Simulation summary

Ge34Sb34Se32 glass | r2SCAN+rVV10 (remark: a learned potential made the glass) | ρ 5.386 g/cm³ | modulus of elasticity 36.603 GPa | average CN 3.090 | average bond length 2.620 Å | energy of formation -0.019 eV atom⁻¹
hexagonal SiO2 (P6322, No. 182), -2.4% uniaxial strain along [11-20] | HSE06 | mass density 2.139 g/cm³ | average nearest-neighbor distance 1.604 Å | d_min(O–first shell) 1.601 Å | distance from O to its farthest first-shell neighbor 1.611 Å; vs observed: unstrained SiO2 (amorphous, fused quartz fiber): density = 2.2 g/cm³
triclinic SnV2O4 (P1, No. 1) | r²SCAN | mass density 4.60 g/cm³ | energy above the convex hull of competing phases 145 meV atom⁻¹ | cohesive energy E_c 5.58 eV atom⁻¹
MoSi2-type FeAl2 | r²SCAN | mass density 4.81 g/cm³ | energy above the convex hull of competing phases -21 meV atom⁻¹ | cohesive energy E_c 4.21 eV atom⁻¹ | total DOS at the Fermi energy 0.01 per eV per atom
AgHg2GaTe4 (I-42m) | r2SCAN+rVV10 | mass density 6.98 g/cm³ | energy above the convex hull of competing phases 3 meV atom⁻¹ | cohesive energy E_c 2.44 eV atom⁻¹
orthorhombic TlGaCl4 (Pnma, No. 62) | r2SCAN+rVV10 | mass density 4.05 g/cm³
cubic Ag6Cu6Sb4SeS12 (I-43m, No. 217) | r²SCAN | mass density 5.32 g/cm³
orthorhombic LaTe3 (Cmcm, No. 63) | r2SCAN+rVV10 | mass density 6.70 g/cm³ | energy above the convex hull of competing phases -12 meV atom⁻¹ | cohesive energy E_c 4.19 eV atom⁻¹ | total DOS at the Fermi energy 0.20 per eV per atom; vs observed: density = 6.88 g/cm³ (orthorhombic (pseudotetragonal))
rhombohedral InF3 (R-3c, No. 167) | PBEsol | mass density 4.684 g/cm³ | average nearest-neighbor distance 2.073 Å | ⟨d⟩ from the In site to its 6 NNs 2.073 Å; vs observed: density = 4.39 g/cm³ (hexagonal, 298 K)
10H-SiC (P3m1, No. 156) | r²SCAN | mass density 3.23 g/cm³ | energy above the convex hull of competing phases -294 meV atom⁻¹ | cohesive energy E_c 6.44 eV atom⁻¹; vs observed: SiC (6H, P63mc): density = 3.22 g/cm³ (ceramic, hot pressed, 92% 6H with minor other polytypes, minimal porosity); SiC (phase not stated): cohesive energy = 1230 kJ/mol
S58Sb23Ge14As5 glass | r2SCAN+rVV10 (remark: a learned potential made the glass) | ρ 3.626 g/cm³ | modulus of elasticity 17.4 GPa | average CN 2.59 | average bond length 2.394 Å | energy of formation -0.206 eV atom⁻¹
orthorhombic TiWMo2Si2Ge6 (Imm2, No. 44) | r²SCAN | mass density 8.561 g/cm³ | average nearest-neighbor distance 2.658 Å | length of lattice vector a 4.666 Å | b lattice parameter 9.329 Å | lattice constant c 8.160 Å | ⟨d⟩ from the Ti site to its 10 NNs 2.691 Å